{"compound": "HfCuO₃", "space_group": "P2₁/c, no. 14", "method": "r2SCAN+U", "shear modulus of elasticity [GPa]": 70, "modulus of elasticity [GPa]": 186}
{"compound": "V₅Si₃B", "space_group": "P6₃/mcm, no. 193", "method": "r²SCAN", "shear modulus of elasticity [GPa]": 155, "modulus of elasticity [GPa]": 376, "Poisson coefficient": 0.21, "density [g/cc]": 5.43, "hydrostatic bulk modulus [GPa]": 218, "universal anisotropy index A^U": 0.01}
{"compound": "AlAg₂La₃", "space_group": "P4/mmm, no. 123", "method": "r²SCAN", "shear modulus of elasticity [GPa]": 20.3, "modulus of elasticity [GPa]": 54.0, "Poisson coefficient": 0.33, "density [g/cc]": 6.58, "hydrostatic bulk modulus [GPa]": 52.7, "universal anisotropy index A^U": 0.97}
{"compound": "cubic ye'elimite (Ca4Al6O12(SO4))", "space_group": "I-43m", "method": "r²SCAN", "shear modulus of elasticity [GPa]": 35.8, "modulus of elasticity [GPa]": 95.6, "Poisson coefficient": 0.33, "density [g/cc]": 2.50, "hydrostatic bulk modulus [GPa]": 96.2, "universal anisotropy index A^U": 1.3, "observed": "Ca4Al6O12(SO4) (ye'elimite, I4132): density 2.61 g/cm³ (from unit cell, X-ray)"}
{"compound": "GaIrNiTi", "space_group": "I4̄m2, no. 119", "method": "r²SCAN", "shear modulus of elasticity [GPa]": 82.9, "modulus of elasticity [GPa]": 220, "Poisson coefficient": 0.33, "density [g/cc]": 11.4, "hydrostatic bulk modulus [GPa]": 216, "universal anisotropy index A^U": 1.3}
{"compound": "MoW₃Te₆Se₂", "space_group": "P6̄m2, no. 187", "method": "r2SCAN+rVV10", "shear modulus of elasticity [GPa]": 33.3, "modulus of elasticity [GPa]": 79.3, "Poisson coefficient": 0.19, "density [g/cc]": 8.94, "hydrostatic bulk modulus [GPa]": 35.3, "universal anisotropy index A^U": 2.5}
{"compound": "CsKO₂H₂", "space_group": "P2₁, no. 4", "method": "r2SCAN+rVV10", "shear modulus of elasticity [GPa]": 14, "modulus of elasticity [GPa]": 35}
{"compound": "PtCoMnTi", "space_group": "Pmmm, no. 47", "method": "r²SCAN", "shear modulus of elasticity [GPa]": 71.0, "modulus of elasticity [GPa]": 186, "Poisson coefficient": 0.31, "density [g/cc]": 10.6, "hydrostatic bulk modulus [GPa]": 157, "universal anisotropy index A^U": 1.6}
{"compound": "La3Au3As4", "space_group": "I-43d", "method": "r²SCAN", "shear modulus of elasticity [GPa]": 33, "modulus of elasticity [GPa]": 88}
{"compound": "Ag₄LaCa", "space_group": "Imm2, no. 44", "method": "r²SCAN", "shear modulus of elasticity [GPa]": 17, "modulus of elasticity [GPa]": 46}
{"compound": "TaAg₃Se₃S", "space_group": "R3m, no. 160", "method": "r2SCAN+rVV10", "shear modulus of elasticity [GPa]": 9.9, "modulus of elasticity [GPa]": 26.1, "Poisson coefficient": 0.32, "density [g/cc]": 5.63, "hydrostatic bulk modulus [GPa]": 24.3, "universal anisotropy index A^U": 2.0}
{"compound": "TbFe2Ge2", "space_group": "I4/mmm", "method": "r²SCAN", "shear modulus of elasticity [GPa]": 58, "modulus of elasticity [GPa]": 149}
{"compound": "Ni₅CrSb", "space_group": "P4/mmm, no. 123", "method": "r²SCAN", "shear modulus of elasticity [GPa]": 68.9, "modulus of elasticity [GPa]": 182, "Poisson coefficient": 0.32, "density [g/cc]": 8.59, "hydrostatic bulk modulus [GPa]": 167, "universal anisotropy index A^U": 1.1}
{"compound": "hexagonal lanthanum bromide", "method": "r2SCAN+rVV10", "shear modulus of elasticity [GPa]": 16.7, "modulus of elasticity [GPa]": 42.9, "Poisson coefficient": 0.29, "density [g/cc]": 5.08, "hydrostatic bulk modulus [GPa]": 31.8, "universal anisotropy index A^U": 1.0, "observed": "density 5.057 g/cm³ (298 K)"}
{"compound": "murchisite (Cr5S6)", "space_group": "P-31c", "method": "r²SCAN", "shear modulus of elasticity [GPa]": 27, "modulus of elasticity [GPa]": 74}
{"compound": "Ir₂GaO₆", "space_group": "Cmmm, no. 65", "method": "r²SCAN", "shear modulus of elasticity [GPa]": 108, "modulus of elasticity [GPa]": 284}
{"compound": "CuMg₂Y₂", "space_group": "Ibam, no. 72", "method": "r²SCAN", "shear modulus of elasticity [GPa]": 19.6, "modulus of elasticity [GPa]": 51.8, "Poisson coefficient": 0.32, "density [g/cc]": 3.98, "hydrostatic bulk modulus [GPa]": 46.9, "universal anisotropy index A^U": 1.1}
{"compound": "Pt₉Te₇", "space_group": "R3m, no. 160", "method": "r2SCAN+rVV10", "shear modulus of elasticity [GPa]": 27, "modulus of elasticity [GPa]": 74}
{"compound": "CrAgO₃F", "space_group": "C2/m, no. 12", "method": "r²SCAN", "shear modulus of elasticity [GPa]": 4.2, "modulus of elasticity [GPa]": 11.4, "Poisson coefficient": 0.35, "density [g/cc]": 4.27, "hydrostatic bulk modulus [GPa]": 8.2, "universal anisotropy index A^U": 11}
{"compound": "RbCO₂F", "space_group": "P2₁/c, no. 14", "method": "r²SCAN", "shear modulus of elasticity [GPa]": 6, "modulus of elasticity [GPa]": 17}
{"compound": "BiSn₆Ir₅", "space_group": "I4mm, no. 107", "method": "r²SCAN", "shear modulus of elasticity [GPa]": 67.2, "modulus of elasticity [GPa]": 175, "Poisson coefficient": 0.31, "density [g/cc]": 12.8, "hydrostatic bulk modulus [GPa]": 150, "universal anisotropy index A^U": 0.24}
{"compound": "PtSe", "space_group": "P4₂/m, no. 84", "method": "r2SCAN+rVV10", "shear modulus of elasticity [GPa]": 40, "modulus of elasticity [GPa]": 108}
{"compound": "Bi₂SnIn₂", "space_group": "C2/m, no. 12", "method": "r2SCAN+rVV10", "shear modulus of elasticity [GPa]": 7.7, "modulus of elasticity [GPa]": 22.0, "Poisson coefficient": 0.42, "density [g/cc]": 8.74, "hydrostatic bulk modulus [GPa]": 46.2, "universal anisotropy index A^U": 10}
{"compound": "Ru4Ir5", "space_group": "I4/mmm", "method": "r²SCAN", "shear modulus of elasticity [GPa]": 243, "modulus of elasticity [GPa]": 596, "Poisson coefficient": 0.23, "density [g/cc]": 18.1, "hydrostatic bulk modulus [GPa]": 363, "universal anisotropy index A^U": 0.23}